DFT results

Within r²SCAN, a (101)-oriented surface of tetragonal La$_2$MgO$_4$ (lanthanum magnesium oxide) [I4/mmm] (outermost layer half a plane of MgO, subsurface O) is found to have an out-of-plane displacement of outer magnesium atoms (positive away from the slab centre) of -0.05 Å and an out-of-plane displacement of outer oxygen atoms (positive away from the slab centre) of 0.09 Å. CaY2S4 [Cmcm] was studied in HSE06, where its theoretical smallest direct gap equals 2.58 eV and its theoretical fundamental gap including spin–orbit effects equals 2.23 eV. Within r²SCAN, GdPtSn [P-62m] is found to have a resistivity–mean free path product along the worst axis of 60.2 ×10⁻¹⁶ Ω m² and a degree of transport spin polarisation of -3 %. Within r²SCAN, orthorhombic Sc-Co-Cu-In compound Sc$_2$CoCuIn$_4$ [Amm2] is found to have a 44 component of the elastic stiffness tensor in Voigt notation of 36.5 GPa, a 55 component of the elastic stiffness tensor in Voigt notation of 56.0 GPa and a 66 component of the elastic stiffness tensor in Voigt notation of 80.1 GPa.